Simulation summary

GaSiSe (space group R-3m) by HSE06+D3 => volume of the conventional unit cell (hexagonal axes) 403.0 Å³, number of formula units Z 6, volume per atom 22.39 Å³
C<sub>19</sub>H<sub>15</sub>ClN<sub>2</sub>O (space group P-1) by r²SCAN+rVV10 => volume of the conventional unit cell (Z = 2) 730.4 Å³
MgZn<sub>3</sub>S<sub>2</sub>Se<sub>2</sub> (space group Fmm2) by PET-OMat-S (machine-learned potential) => volume of the conventional unit cell 723.9 Å³, number of formula units Z 4
LiScSiO<sub>4</sub> (space group Pnma) by r2SCAN => volume of the conventional unit cell (Z = 4) 298.8 Å³
cadmium phosphide (CdP<sub>4</sub>) (space group P2<sub>1</sub>/c) by vdW-DF2 => volume of the conventional unit cell (Z = 2) 229.9 Å³
WC-type NbN by CHGNet 0.3.0 (machine-learned potential) => volume of the conventional unit cell (Z = 1) 22.23 Å³, volume per atom 11.12 Å³
ordered Mg<sub>0.4</sub>Cd<sub>0.6</sub>S (space group R-3m) by OFR2 => volume of the conventional unit cell (hexagonal axes) 565.0 Å³, number of atoms in the cell 30
rock-salt SnTe (space group Fm-3m) by PBEsol => volume of the conventional unit cell (Z = 4) 247.6 Å³
strontium hafnium titanium nitride (Sr<sub>8</sub>Hf<sub>7</sub>TiN<sub>16</sub>) (space group C2/m) by r²SCANh => volume of the conventional unit cell 898.6 Å³, number of formula units Z 2
CsScS2 (space group P63/mmc) by PBEsol => volume of the conventional unit cell (8 atoms) 199.1 Å³
TiGa (space group Cmcm) by r2SCAN => volume of the conventional unit cell (8 atoms) 130.6 Å³, volume per atom 16.32 Å³
ruthenium cobalt nickel silicide (RuCo<sub>2</sub>Ni<sub>2</sub>Si<sub>10</sub>) (space group R3m) by SevenNet-l3i5 (machine-learned potential) => volume of the conventional unit cell (hexagonal axes) 602.5 Å³, number of atoms in the cell 45, volume per atom 13.39 Å³